Computed values

According to PBEsol+DMFT, Al4V2Y (I4/mmm, No. 139) has an electronic specific-heat coefficient γ of 12.047 mJ/(mol K²).
At the PBEsol+DMFT level, AlRh8Mg4Si3 (Pm-3m, No. 221) shows an electronic specific-heat coefficient γ of 6.70 mJ/(mol K²).
At the PBEsol+DMFT level, Ga2CoTi (Cmcm, No. 63) shows an electronic specific-heat coefficient γ of 5.908 mJ/(mol K²).
According to PBEsol+DMFT, PtCoMg4Ba2 (C2/m, No. 12) (2/2 superlattice) has an electronic specific-heat coefficient γ of 17.256 mJ/(mol K²).
According to PBEsol+DMFT, Sc3PtRh2Ga3 (P-62m) has an electronic specific-heat coefficient γ of 13.761 mJ/(mol K²).
According to PBEsol+DMFT, CuPt5Co4 (P4/mmm, No. 123) (biaxial ε∥ = +3%, (001) plane) has an electronic specific-heat coefficient γ of 214.1 mJ/(mol K²).
At the PBEsol+DMFT level, a (10-10) slab of Sn2Ru3Sc (P-3m1, No. 164) (3.9 Å slab) shows an electronic specific-heat coefficient γ of 24.720 mJ/(mol K²).
At the PBEsol+DMFT level, a (1 1 0) slab of CrWB2 (I41md, No. 109) (4.3 Å slab) shows an electronic specific-heat coefficient γ of 6.524 mJ/(mol K²).
At the PBEsol+DMFT level, Zr3Co2Sn3 (P-62m) shows an electronic specific-heat coefficient γ of 19.192 mJ/(mol K²).
According to PBEsol+DMFT, ReVSe4 (Cm, No. 8) (4 GPa) has an electronic specific-heat coefficient γ of 5.514 mJ/(mol K²).
At the PBEsol+DMFT level, Ni2CuSb (Fm-3m) shows an electronic specific-heat coefficient γ of 5.384 mJ/(mol K²).
According to PBEsol+DMFT, MoGeO2 (C2/m, No. 12) (biaxial ε∥ = -2%, (010) plane) has an electronic specific-heat coefficient γ of 2.996 mJ/(mol K²).